DFT results

We ran r2SCAN on CuGa₂Se₄ (space group P-42m) and found that its Fermi-level DOS projected onto Cu 3d orbitals (per eV per Cu atom) is 0.91, its Fermi-level DOS projected onto Ga 4s orbitals (per eV per Ga atom) is 0.008, its Fermi-level DOS projected onto Ga 4p orbitals (per eV per Ga atom) is 0.037 and its Fermi-level DOS projected onto Se 4p orbitals (per eV per Se atom) is 0.74.

When Fe4Ni15Rh (space group P4/mmm) is calculated with r2SCAN, the Fermi-level DOS projected onto Fe 3d orbitals (per eV per Fe atom) is 0.34, the Fermi-level DOS projected onto Ni 3d orbitals (per eV per Ni atom) is 0.73 and the Fermi-level DOS projected onto Rh 4d orbitals (per eV per Rh atom) is 1.38.

We ran r2SCAN on ordered Ba₀.₂₅Ca₀.₇₅Al₂ (space group R3m) and found that its Fermi-level DOS projected onto Ba 5d orbitals (per eV per Ba atom) is 0.51, its Fermi-level DOS projected onto Ca 3d orbitals (per eV per Ca atom) is 0.41 and its Fermi-level DOS projected onto Al 3p orbitals (per eV per Al atom) is 0.38.

We ran r2SCAN on UPuFeRu (space group F-43m) and found that its Fermi-level DOS projected onto U 6d orbitals (per eV per U atom) is 0.31, its Fermi-level DOS projected onto U 5f orbitals (per eV per U atom) is 0.73, its Fermi-level DOS projected onto Pu 6d orbitals (per eV per Pu atom) is 0.27, its Fermi-level DOS projected onto Pu 5f orbitals (per eV per Pu atom) is 1.12, its Fermi-level DOS projected onto Fe 3d orbitals (per eV per Fe atom) is 0.46 and its Fermi-level DOS projected onto Ru 4d orbitals (per eV per Ru atom) is 0.39.

When Pt₅Ge₂ (space group C2/c) is calculated with r2SCAN, the Fermi-level DOS projected onto Pt 5d orbitals (per eV per Pt atom) is 0.45, the Fermi-level DOS projected onto Ge 4s orbitals (per eV per Ge atom) is 0.047 and the Fermi-level DOS projected onto Ge 4p orbitals (per eV per Ge atom) is 0.28.

When LaPt₃Ge (space group Cmcm) is calculated with r2SCAN, the Fermi-level DOS projected onto La 5d orbitals (per eV per La atom) is 0.53, the Fermi-level DOS projected onto La 4f orbitals (per eV per La atom) is 0.070, the Fermi-level DOS projected onto Pt 5d orbitals (per eV per Pt atom) is 0.27, the Fermi-level DOS projected onto Ge 4s orbitals (per eV per Ge atom) is 0.066 and the Fermi-level DOS projected onto Ge 4p orbitals (per eV per Ge atom) is 0.40.

When Sr₃RhRu₂O₉ (space group P-3m1) is calculated with r2SCAN, the Fermi-level DOS projected onto Sr 4d orbitals (per eV per Sr atom) is 0.021, the Fermi-level DOS projected onto Rh 4d orbitals (per eV per Rh atom) is 0.47, the Fermi-level DOS projected onto Ru 4d orbitals (per eV per Ru atom) is 0.73 and the Fermi-level DOS projected onto O 2p orbitals (per eV per O atom) is 0.088.

When PtSb2 (space group Pnnm) is calculated with r2SCAN, the Fermi-level DOS projected onto Pt 5d orbitals (per eV per Pt atom) is 0.11, the Fermi-level DOS projected onto Sb 5s orbitals (per eV per Sb atom) is 0.036 and the Fermi-level DOS projected onto Sb 5p orbitals (per eV per Sb atom) is 0.15.

When VCoRhGa (space group F-43m) is calculated with r2SCAN, the Fermi-level DOS projected onto V 3d orbitals (per eV per V atom) is 0.35, the Fermi-level DOS projected onto Co 3d orbitals (per eV per Co atom) is 0.11, the Fermi-level DOS projected onto Rh 4d orbitals (per eV per Rh atom) is 0.031, the Fermi-level DOS projected onto Ga 4s orbitals (per eV per Ga atom) is 0.001 and the Fermi-level DOS projected onto Ga 4p orbitals (per eV per Ga atom) is 0.026.

We ran r²SCAN+rVV10 on KNp2Se6 (space group Immm) and found that its Fermi-level DOS projected onto Np 6d orbitals (per eV per Np atom) is 0.078, its Fermi-level DOS projected onto Np 5f orbitals (per eV per Np atom) is 1.30 and its Fermi-level DOS projected onto Se 4p orbitals (per eV per Se atom) is 0.13.

We ran r²SCAN+rVV10 on LaIrIn₂Te (space group P4/mmm) and found that its Fermi-level DOS projected onto La 5d orbitals (per eV per La atom) is 0.19, its Fermi-level DOS projected onto La 4f orbitals (per eV per La atom) is 0.057, its Fermi-level DOS projected onto Ir 5d orbitals (per eV per Ir atom) is 0.044, its Fermi-level DOS projected onto In 5s orbitals (per eV per In atom) is 0.012, its Fermi-level DOS projected onto In 5p orbitals (per eV per In atom) is 0.24 and its Fermi-level DOS projected onto Te 5s orbitals (per eV per Te atom) is 0.008.

We ran r²SCAN+rVV10 on La2GeBi (space group Cmcm) and found that its Fermi-level DOS projected onto La 5d orbitals (per eV per La atom) is 0.68, its Fermi-level DOS projected onto La 4f orbitals (per eV per La atom) is 0.071, its Fermi-level DOS projected onto Ge 4s orbitals (per eV per Ge atom) is 0.025, its Fermi-level DOS projected onto Ge 4p orbitals (per eV per Ge atom) is 0.44, its Fermi-level DOS projected onto Bi 6s orbitals (per eV per Bi atom) is 0.003 and its Fermi-level DOS projected onto Bi 6p orbitals (per eV per Bi atom) is 0.099.

When Ba₂SrIr₃O₁₂ (space group Cm) is calculated with r2SCAN, the Fermi-level DOS projected onto Ba 5d orbitals (per eV per Ba atom) is 0.062, the Fermi-level DOS projected onto Sr 4d orbitals (per eV per Sr atom) is 0.040, the Fermi-level DOS projected onto Ir 5d orbitals (per eV per Ir atom) is 0.90 and the Fermi-level DOS projected onto O 2p orbitals (per eV per O atom) is 0.27.

We ran r²SCAN+rVV10 on Ag₅Os₂Cl₁₂ (space group P-1) and found that its Fermi-level DOS projected onto Ag 4d orbitals (per eV per Ag atom) is 0.25, its Fermi-level DOS projected onto Os 5d orbitals (per eV per Os atom) is 0.94 and its Fermi-level DOS projected onto Cl 3p orbitals (per eV per Cl atom) is 0.21.

We ran r2SCAN on MnSn₃ (space group Cmce) and found that its Fermi-level DOS projected onto Mn 3d orbitals (per eV per Mn atom) is 0.57, its Fermi-level DOS projected onto Sn 5s orbitals (per eV per Sn atom) is 0.057 and its Fermi-level DOS projected onto Sn 5p orbitals (per eV per Sn atom) is 0.36.

When Tl2PdSe2 (space group Pbam) is calculated with r²SCAN+rVV10, the Fermi-level DOS projected onto Tl 6s orbitals (per eV per Tl atom) is 0.013, the Fermi-level DOS projected onto Tl 6p orbitals (per eV per Tl atom) is 0.040, the Fermi-level DOS projected onto Pd 4d orbitals (per eV per Pd atom) is 0.097 and the Fermi-level DOS projected onto Se 4p orbitals (per eV per Se atom) is 0.080.

When La₄CoGa (space group C2/c) is calculated with r2SCAN, the Fermi-level DOS projected onto La 5d orbitals (per eV per La atom) is 0.82, the Fermi-level DOS projected onto La 4f orbitals (per eV per La atom) is 0.087, the Fermi-level DOS projected onto Co 3d orbitals (per eV per Co atom) is 0.61, the Fermi-level DOS projected onto Ga 4s orbitals (per eV per Ga atom) is 0.038 and the Fermi-level DOS projected onto Ga 4p orbitals (per eV per Ga atom) is 0.47.

When La₆ZnIn₅ (space group Cmmm) is calculated with r2SCAN, the Fermi-level DOS projected onto La 5d orbitals (per eV per La atom) is 0.83, the Fermi-level DOS projected onto La 4f orbitals (per eV per La atom) is 0.073, the Fermi-level DOS projected onto Zn 3d orbitals (per eV per Zn atom) is 0.006, the Fermi-level DOS projected onto In 5s orbitals (per eV per In atom) is 0.034 and the Fermi-level DOS projected onto In 5p orbitals (per eV per In atom) is 0.27.

We ran r²SCAN+rVV10 on NbS₂ (space group P-6m2) and found that its Fermi-level DOS projected onto Nb 4d orbitals (per eV per Nb atom) is 1.11 and its Fermi-level DOS projected onto S 3p orbitals (per eV per S atom) is 0.13.

We ran r2SCAN on V6RhAl (space group Pm-3) and found that its Fermi-level DOS projected onto V 3d orbitals (per eV per V atom) is 1.03, its Fermi-level DOS projected onto Rh 4d orbitals (per eV per Rh atom) is 0.23 and its Fermi-level DOS projected onto Al 3p orbitals (per eV per Al atom) is 0.12.

We ran r2SCAN on V₂FeB₂ (space group P4/mbm) and found that its Fermi-level DOS projected onto V 3d orbitals (per eV per V atom) is 0.67, its Fermi-level DOS projected onto Fe 3d orbitals (per eV per Fe atom) is 0.41 and its Fermi-level DOS projected onto B 2p orbitals (per eV per B atom) is 0.079.

We ran r2SCAN on CeCu₄Al (space group Cmmm) and found that its Fermi-level DOS projected onto Ce 5d orbitals (per eV per Ce atom) is 1.12, its Fermi-level DOS projected onto Ce 4f orbitals (per eV per Ce atom) is 1.26, its Fermi-level DOS projected onto Cu 3d orbitals (per eV per Cu atom) is 0.12 and its Fermi-level DOS projected onto Al 3p orbitals (per eV per Al atom) is 0.49.

We ran r2SCAN on Nb₅Si₂P (space group I4/mcm) and found that its Fermi-level DOS projected onto Nb 4d orbitals (per eV per Nb atom) is 0.73, its Fermi-level DOS projected onto Si 3p orbitals (per eV per Si atom) is 0.11 and its Fermi-level DOS projected onto P 3p orbitals (per eV per P atom) is 0.090.

We ran r2SCAN on Ba₂NiZnN (space group P4/mmm) and found that its Fermi-level DOS projected onto Ba 5d orbitals (per eV per Ba atom) is 0.60, its Fermi-level DOS projected onto Ni 3d orbitals (per eV per Ni atom) is 0.35, its Fermi-level DOS projected onto Zn 3d orbitals (per eV per Zn atom) is 0.005 and its Fermi-level DOS projected onto N 2p orbitals (per eV per N atom) is 0.20.